[HSE06] NaTbS₂ in R-3m, electrons: thermoelectric power (TEP) at 300 K with doping of 1e+18 per cubic centimetre = -527 μV/K, thermoelectric power (TEP) at 300 K with doping of 1e+19 per cubic centimetre = -331 μV/K, thermoelectric power (TEP) at 300 K with doping of 1e+20 per cubic centimetre = -150 μV/K, thermoelectric power (TEP) at 300 K with doping of 1e+21 per cubic centimetre = -41 μV/K
[r2SCAN+rVV10] CoNb2Se4S2 in C2/m: E_form = -0.81 eV atom⁻¹
[r2SCAN] Ru₅Ga₄Ge in P4/mmm: intensity reflection coefficient at 450 nm = 46 %, intensity reflection coefficient at 550 nm = 36 %, intensity reflection coefficient at 633 nm = 28 %, intensity reflection coefficient at 650 nm = 30 %
[r2SCAN] Na₂Y₂B₂TeO₁₀ in P2₁/c: static relative permittivity = 9.7
[r2SCAN] Ir₃Zn₂Ga in Cmmm: mean Bader charge on iridium atoms = -0.72 e, mean Bader charge on zinc atoms = 0.63 e, mean Bader charge on gallium atoms = 0.89 e
[r2SCAN with HSE06 band edges] NiSi2 on Si(001), with segregated Pd (remark: this method failed its lab check): n-type Schottky barrier = 0.50 eV, p-type Schottky barrier = 0.61 eV
[r2SCAN+rVV10] K₂TlVTe₄ in I-42m: in-plane (ab) hole effective mass = 0.77 m0, m*_h,∥c = 1.1 m0
[r2SCAN+U] Sr₂TiF₇ in P2₁/c: density-of-states mass of conduction electrons = 20 m0, N_c at 300 K = 2.2e+21 cm⁻³, splitting between the lowest CB and the next like-spin CB = 0.00 eV, ΔE from CBM to opposite-spin CBM = 0.73 eV, density of states effective mass of holes = 19 m0, effective density of states in the valence band at 300 K = 2e+21 cm⁻³
[r2SCAN] Sc₆SbAs₂S₃ in C2/m: interband imaginary permittivity ε″ at 0.5 eV = 31, interband imaginary permittivity ε″ at 0.75 eV = 8.7, interband imaginary permittivity ε″ at 1 eV = 5.1, interband imaginary permittivity ε″ at 1.25 eV = 5.1, interband imaginary permittivity ε″ at 1.5 eV = 5.7, interband imaginary permittivity ε″ at 2 eV = 7.3
[r2SCAN] Ba₂Au₅Zn₅ in Pmmm: interband imaginary permittivity ε″ at 0.5 eV = 100, interband imaginary permittivity ε″ at 0.75 eV = 53, interband imaginary permittivity ε″ at 1 eV = 38, interband imaginary permittivity ε″ at 1.25 eV = 22, interband imaginary permittivity ε″ at 1.5 eV = 17, interband imaginary permittivity ε″ at 2 eV = 11
[r2SCAN] Sc₃Ni₈Al in R3m: volume-normalised absorption cross-section of a small spherical particle in water over 400–700 nm = 17 μm²/μm³, volume-normalised absorption cross-section of a small spherical particle in water over 700–1350 nm = 3.8 μm²/μm³
[r2SCAN] MgZn₇O₈ in Cm, neutral O vacancy defect, 4b position, fractional coordinates (0.44, 0.25, 0.5), oxygen-rich conditions: unrelaxed defect formation energy = 4.52 eV, total magnetic moment change ΔM = 0.0 μB
[r2SCAN] BaLa2WO7 in P21/c, at 300 K: a-axis lattice thermal conductivity = 2.2 W m⁻¹ K⁻¹, phonon thermal conductivity along b = 2.4 W m⁻¹ K⁻¹, c-axis lattice thermal conductivity = 2.2 W m⁻¹ K⁻¹
[PET-OMat-S (machine-learned potential)] Ba₃MnSb₂O₆ in P-3m1, under 6 GPa pressure: mean atomic volume = 17.0 A^3/atom
[TPSSh] ZrTiSnS₆ in P3m1, +2% [11-20] uniaxial strain: calculated band gap = 1.06 eV
[r2SCAN and r2SCAN+rVV10] Ca₃As₂P in P-62m: static relative permittivity = 12.6